First-principles data

Ti7C3N4 (space group I4mm); r2SCAN meta-GGA; unit cell volume 274.0 Å³; number of formula units Z 2
C16H22Br6F2N2Sn (space group P-1); HSE06+D3; unit cell volume 618.1 Å³; number of atoms in the cell 49